r2SCAN+rVV10 predicts that Fm-3m Ar(110) on Pbcn MgTe2O5(001) has a separation work of 0.137 J m⁻², a minimum atom–atom distance between film and substrate of 3.36 Å and an interface dipole of -0.0246 eV.
r2SCAN meta-GGA gives ErBiSe₃ (space group P2₁/m) a large-polaron binding energy for holes of 34 meV and a large-polaron binding energy for electrons of 35 meV.
r2SCAN meta-GGA predicts that MnPt₅Si (space group P4/mmm) has a m(Mn) of 4.10 μB and a m(Si) of -0.04 μB.
HSE03 predicts that AlB₄As₅ (space group R3m) has a theoretical minimum vertical band gap of 1.475 eV.